First-principles data

Crystal & Symmetry & Method & Remark & Net moment per formula unit [μB] \\
\hline
Ga₇N₆ & R3m & DFT (r2SCAN) & - & 0.00 \\
paramontroseite vanadium(IV) oxide & - & hybrid DFT (HSE06) & - & 1.00 \\
Fe₅Pt₃ & I4/mmm & PBEsol+SOC & - & 14.89 \\
palladium phosphide sulfide (PdPS) & P2/c & r2SCAN+rVV10 & - & 0.00 \\
SrRhO₃ & Imma & TASK & - & 1.00 \\
rock-salt manganous oxide & - & r2SCAN+U & - & 0.00 \\
Ag₃SbS₄ & Pmn2₁ & hybrid DFT (HSE06) & - & 0.00 \\
Ni₃GeTe₂ & P6₃/mmc & r2SCAN+rVV10 & - & 0.00 \\
tetragonal dimanganese antimonide & P4/nmm & DFT (r2SCAN) & the magnetic order is undecided & 0.88 \\
FeCo₂Ni₃Pd₂ & Pm & vdW-DF-cx & another spin order may be lower & 8.79 \\
FrAlSi₂O₆ & C222₁ & DFT (r2SCAN) & - & 0.00 \\
CuGa₅O₈ & F4̄3m & hybrid DFT (HSE06) & - & 0.00 \\